First-principles data

| Crystal | Symmetry | Case | Method | Electronic heat capacity coefficient γ [mJ/(mol K²)] |
|---|---|---|---|---|
| TiTaAl2 | P2/m, No. 10 | - | PBEsol+DMFT | 10.084 |
| NbTaS2Se2 | C2/m, No. 12 | - | PBEsol+DMFT | 8.808 |
| Hf6CoTe2 | P-62m | on the lattice of Hf6CoSe2 | PBEsol+DMFT | 10.962 |
| Ta3Mn8Zn | P3m1, No. 156 | - | PBEsol+DMFT | 39.31 |
| FePb | P6/mmm | - | PBEsol+DMFT | 90.08 |
| Ti4AlC2S | P-6m2, No. 187 | - | PBEsol+DMFT | 5.880 |
| TaRuFe4 | F-43m, No. 216 | - | PBEsol+DMFT | 84.06 |
| VWRu | - | (100) thin film, ca. 8 Å thick, outermost ruthenium exchanged for osmium | PBEsol+DMFT | 8.613 |